Ir4GeSi3 (Pm, No. 6) was studied in PBEsol, where its cell volume V equals 116.1 Å³ and its number of formula units Z equals 1.
Within r²SCAN+D3(BJ), InBP2 (P-4m2, No. 115) is found to have a cell volume V of 70.34 Å³ and a number of formula units Z of 1.
Within optB86b-vdW, Pt2Gd (Fd-3m, No. 227) is found to have a cell volume V of 451.9 Å³ and a number of formula units Z of 8.
Within r²SCAN, NiPO4 (I41md, No. 109) is found to have a cell volume V of 204.2 Å³, a number of formula units Z of 4 and a volume per atom of 8.507 Å³.
Within r²SCAN, MoHf2C3 (P-3m1, No. 164) is found to have a cell volume V (6 atoms) of 70.02 Å³ and a volume per atom of 11.67 Å³.
Within r²SCAN, NaCu3CrS4 (P-43m) is found to have a cell volume V of 174.3 Å³ and a number of formula units Z of 1.
Within HSE06, tetragonal CsN3 is found to have a cell volume V (Z = 4) of 361.4 Å³.
Al3Ag2 (P-3m1, No. 164) was studied in r²SCAN, where its cell volume V equals 88.27 Å³ and its number of atoms in the cell equals 5.
InGaAlBSb4 (P222) was studied in B1WC, where its cell volume V (8 atoms) equals 213.6 Å³.
Within PBEsol, Mg4VO5 (I4/m) (remark: not the ground state) is found to have a cell volume V of 189.0 Å³ and a number of atoms in the cell of 20.
Within PBE+D3(BJ), ε-InSe (P-6m2) is found to have a cell volume V of 232.2 Å³, a number of formula units Z of 4 and a volume per atom of 29.03 Å³.
KNiPS4 (P42/mnm) was studied in r²SCAN+rVV10, where its cell volume V (Z = 4) equals 717.6 Å³.
Within HSE06, Ni4Co4RuCu (P2/m, No. 10) (remark: doubtful: the cell isn't fully relaxed) is found to have a cell volume V of 118.4 Å³ and a number of formula units Z of 1.
Within r²SCAN, Bi2Ca5O2 (P4/mmm, No. 123) is found to have a cell volume V of 217.8 Å³, a number of atoms in the cell of 9 and a volume per atom of 24.20 Å³.
Within PET-OMat-S (machine-learned potential), TiCrIr6 (P4/mmm) is found to have a cell volume V (8 atoms) of 113.7 Å³.
Rb4PtAs2 (R-3m) was studied in r²SCAN, where its cell volume V (hexagonal axes) equals 842.9 Å³, its number of formula units Z equals 3 and its volume per atom equals 40.14 Å³.